Within r2SCAN+SOC, free holes in rhombohedral GeSb2Se4 (R3m) (remark: The undoped crystal's own electrons and holes change the coefficient by 10 μV/K or more up to 10¹⁹ per cm³ at 300 K, up to 10²⁰ at 600 K and up to 10²⁰ at 900 K, and the second set's often at heavier doping and lower temperature too. Those values, of which some even have their sign reversed, hang on the gap, and on giving electrons and holes the same relaxation time. r2SCAN usually makes a gap too narrow. HSE06 gives these bands a gap of 0.08 eV) is found to have a maximum PF/τ at 300 K of 6.7 ×10¹⁰ W/(m K² s), a maximum PF/τ at 600 K of 17 ×10¹⁰ W/(m K² s) and a maximum PF/τ at 900 K of 26 ×10¹⁰ W/(m K² s).
Within HSE06+SOC, holes in rock-salt SrS (Fm-3m) is found to have a maximum PF/τ at 300 K of 10 ×10¹⁰ W/(m K² s), a maximum PF/τ at 600 K of 35 ×10¹⁰ W/(m K² s) and a maximum PF/τ at 900 K of 66 ×10¹⁰ W/(m K² s).
Within r2SCAN+SOC, electrons in BaLaCuSe3 (Cmcm) is found to have a maximum PF/τ at 300 K of 3.7 ×10¹⁰ W/(m K² s), a maximum PF/τ at 600 K of 10 ×10¹⁰ W/(m K² s) and a maximum PF/τ at 900 K of 18 ×10¹⁰ W/(m K² s).
Free holes in rhombohedral Ca4PtO6 (R-3c) was studied in HSE06+SOC (remark: The holes are so heavy that they may hop rather than move in bands, which the calculation assumes), where its maximum PF/τ at 300 K equals 7.4 ×10¹⁰ W/(m K² s), its maximum PF/τ at 600 K equals 7.4 ×10¹⁰ W/(m K² s) and its maximum PF/τ at 900 K equals 7.0 ×10¹⁰ W/(m K² s).
Free holes in cubic LiSbF4 (P213) was studied in HSE06+SOC (remark: The holes are so heavy that they may hop rather than move in bands, which the calculation assumes), where its maximum PF/τ at 300 K equals 12 ×10¹⁰ W/(m K² s), its maximum PF/τ at 600 K equals 11 ×10¹⁰ W/(m K² s) and its maximum PF/τ at 900 K equals 11 ×10¹⁰ W/(m K² s).
Holes in Ga3VO7 (R3m) was studied in r2SCAN+SOC, where its maximum PF/τ at 300 K equals 16 ×10¹⁰ W/(m K² s), its maximum PF/τ at 600 K equals 26 ×10¹⁰ W/(m K² s) and its maximum PF/τ at 900 K equals 29 ×10¹⁰ W/(m K² s).
Within r2SCAN+SOC, electron carriers in columbite-type MgV2O6 (remark: The electrons are so heavy that they may hop rather than move in bands, which the calculation assumes) is found to have a maximum PF/τ at 300 K of 9.4 ×10¹⁰ W/(m K² s), a maximum PF/τ at 600 K of 13 ×10¹⁰ W/(m K² s) and a maximum PF/τ at 900 K of 11 ×10¹⁰ W/(m K² s).
Holes in δ′-SrSiO3 (P21/c) was studied in HSE06+SOC (remark: The holes are so heavy that they may hop rather than move in bands, which the calculation assumes), where its maximum PF/τ at 300 K equals 7.1 ×10¹⁰ W/(m K² s), its maximum PF/τ at 600 K equals 7.0 ×10¹⁰ W/(m K² s) and its maximum PF/τ at 900 K equals 6.4 ×10¹⁰ W/(m K² s).